First-principles data

crystal  space group  case  functional  frequency below which heat is carried (50%) [cm-1]  frequency below which heat is carried (90%) [cm-1]
MgHfO3  R3c  at 600 K  r²SCAN  68  131
BaSr2CaSe4  P2/m  at 300 K  r²SCAN+rVV10  51  101
La3InS6  P21212  at 300 K  r²SCAN  42  110
tungsten dioxydifluoride  Cmcm  absolute temperature 300 K  r²SCAN+rVV10  97  366
Rb2Pt3S4  Fmmm  absolute temperature 300 K  r²SCAN+rVV10  49  155
BaSrSi  Pnma  absolute temperature 600 K  r²SCAN  32  116
LaGeSbO6  P312  absolute temperature 300 K  r²SCAN  72  229
Li2SeO4  R-3  at 300 K  r²SCAN  45  110